Simulation summary

r²SCAN+U gives orthorhombic TiMn2O5 in Cmcm a total spin moment of 0.00 μB per formula unit. r²SCAN+rVV10 gives orthorhombic MoHg11Mg4Se16 in Fmm2 a M_tot of 0.00 μB per formula unit.